Computed values

RbAlSiO4 (Pna2_1, No. 33); r2SCAN; Raman shift of the strongest line 265 1/cm; Raman peak area percent (strongest line) 26; scattering efficiency per unit path length and solid angle of the strongest Raman peak 13 ×10⁻⁹ per cm per sr; sum of the scattering efficiencies of all Raman lines 50 ×10⁻⁹ per cm per sr; average electronic contribution to the dielectric constant 2.39
ordered Sn0.25Ge0.5Si0.25 (I-42d, No. 122); r2SCAN; Raman shift of the strongest line 386 1/cm; Raman peak area percent (strongest line) 20; scattering efficiency per unit path length and solid angle of the strongest Raman peak 11000 ×10⁻⁹ per cm per sr; sum of the scattering efficiencies of all Raman lines 55000 ×10⁻⁹ per cm per sr; average electronic contribution to the dielectric constant 16.16